{"compound": "CrTa₄S₈", "space_group": "P6₃/mmc, hexagonal", "method": "r2SCAN meta-GGA", "unit cell volume [Å³]": 464.9, "number of atoms in the cell": 26}
{"compound": "orthorhombic iron disilicide", "method": "DFT (PBEsol)", "volume of the unit cell [Å³]": 584.0, "number of atoms in the cell": 48}
{"compound": "Hf₂Pt₂InSb", "space_group": "I4̄2d, tetragonal", "method": "r²SCAN+rVV10", "cell volume V [Å³]": 506.6, "number of atoms in the cell": 24, "volume per atom [Å³]": 21.11}
{"compound": "tin disulfide (SnS₂)", "space_group": "Fd3̄m, cubic", "method": "DFT-LDA", "volume of the conventional unit cell (Z = 16) [Å³]": 1071}
{"compound": "YAgTe₂", "space_group": "P2₁2₁2₁, orthorhombic", "method": "r2SCAN meta-GGA", "unit cell volume (Z = 4) [Å³]": 481.0}
{"compound": "MnFeCo", "space_group": "I4mm, tetragonal", "method": "MEAM (force field)", "volume of the unit cell (Z = 2) [Å³]": 69.94}
{"compound": "Mg₅CuIn", "space_group": "P4/mmm, tetragonal", "method": "HSE06 hybrid DFT", "volume of the unit cell (Z = 1) [Å³]": 148.3}
{"compound": "Cs2Sb", "space_group": "Pnma", "method": "BLYP", "cell volume (Z = 8) [Å³]": 1355}
{"compound": "LaBiMn₂O₆", "space_group": "Pmn2₁, orthorhombic", "method": "DFT (PBE)", "unit-cell volume [Å³]": 244.4, "number of formula units Z": 2, "volume per atom [Å³]": 12.22}
{"compound": "CaY₂Au₃", "space_group": "P4/mmm, tetragonal", "method": "HSE06 hybrid DFT", "unit-cell volume (Z = 1) [Å³]": 141.8}
{"compound": "Al₄SbP₃", "space_group": "P2₁, monoclinic", "method": "HISS", "volume of the unit cell [Å³]": 326.4, "number of atoms in the cell": 16}
{"compound": "dicobalt carbide (Co₂C)", "space_group": "Pnnm, orthorhombic", "method": "DFT-LDA", "unit-cell volume [Å³]": 51.59, "number of atoms in the cell": 6}
{"compound": "Pb₃SSe₂", "space_group": "C2/c, monoclinic", "method": "SevenNet-l3i5 (machine-learned potential)", "volume of the conventional unit cell [Å³]": 697.6, "number of formula units Z": 4}
{"compound": "WSi₂P₄", "space_group": "P2₁/m, monoclinic", "method": "r2SCAN meta-GGA", "cell volume V (Z = 2) [Å³]": 268.8}
{"compound": "AgIn", "space_group": "P6̄m2, hexagonal", "method": "PET-OMAD-S (machine-learned potential)", "unit cell volume (Z = 1) [Å³]": 39.80}
{"compound": "K2Au2I3Cl", "space_group": "Cm", "method": "DFT (PBEsol)", "conventional cell volume (16 atoms) [Å³]": 787.4}